Simulation summary

formula; space group; method; average first-shell bond length around the Se site [angstrom]
RaSe₂; C2/c, no. 15; r²SCAN; 2.415
ordered Sr₀.₅Ca₀.₅LaAgSe₃; Pm, no. 6; HSE06; 2.917